Calculated properties

Formula & Functional & Remark & Result \\
\hline
melt-quenched amorphous Ge32Te40Se28 & r²SCAN+rVV10 & a learned potential made the glass; this method failed its lab check; its conductivities tend to be low & κ_AF at 100 K 0.123 W/m·K; κ_AF at 150 K 0.128 W/m·K; κ_AF at 200 K 0.131 W/m·K; κ_AF at 250 K 0.132 W/m·K; κ_AF at 400 K 0.133 W/m·K; κ_AF at 500 K 0.133 W/m·K \\
melt-quenched amorphous 86GeO2–14TiO2 (mol%) & r²SCAN+rVV10 & a learned potential made the glass; this method failed its lab check; its conductivities tend to be low & κ_AF at 100 K 0.365 W/m·K; κ_AF at 150 K 0.462 W/m·K; κ_AF at 200 K 0.522 W/m·K; κ_AF at 250 K 0.563 W/m·K; κ_AF at 400 K 0.634 W/m·K; κ_AF at 500 K 0.659 W/m·K \\
amorphous Sb28Ge10Se52S10 & r²SCAN+rVV10 & a learned potential made the glass; this method failed its lab check; its conductivities tend to be low & κ_AF at 100 K 0.137 W/m·K; κ_AF at 150 K 0.147 W/m·K; κ_AF at 200 K 0.151 W/m·K; κ_AF at 250 K 0.153 W/m·K; κ_AF at 400 K 0.155 W/m·K; κ_AF at 500 K 0.156 W/m·K \\
melt-quenched amorphous 75.8HfO2–24.2Nb2O5 (mol%) & r²SCAN+rVV10 & a learned potential made the glass; this method failed its lab check; its conductivities tend to be low & κ_AF at 100 K 0.367 W/m·K; κ_AF at 150 K 0.511 W/m·K; κ_AF at 200 K 0.623 W/m·K; κ_AF at 250 K 0.706 W/m·K; κ_AF at 400 K 0.847 W/m·K; κ_AF at 500 K 0.893 W/m·K \\
melt-quenched amorphous Ge31S36Te33 & r²SCAN+rVV10 & a learned potential made the glass; this method failed its lab check; its conductivities tend to be low & κ_AF at 100 K 0.127 W/m·K; κ_AF at 150 K 0.136 W/m·K; κ_AF at 200 K 0.141 W/m·K; κ_AF at 250 K 0.143 W/m·K; κ_AF at 400 K 0.146 W/m·K; κ_AF at 500 K 0.147 W/m·K \\
amorphous As49Sb16S22Se13 & r²SCAN+rVV10 & a learned potential made the glass; this method failed its lab check; its conductivities tend to be low & κ_AF at 100 K 0.138 W/m·K; κ_AF at 150 K 0.147 W/m·K; κ_AF at 200 K 0.151 W/m·K; κ_AF at 250 K 0.153 W/m·K; κ_AF at 400 K 0.156 W/m·K; κ_AF at 500 K 0.156 W/m·K \\
amorphous In36Al26Ga24Sn14 oxide & r²SCAN+rVV10 & a learned potential made the glass; this method failed its lab check; its conductivities tend to be low & κ_AF at 600 K 0.956 W/m·K \\
melt-quenched amorphous Si11Se89 & r²SCAN+rVV10 & a learned potential made the glass; this method failed its lab check; its conductivities tend to be low & κ_AF at 600 K 0.129 W/m·K \\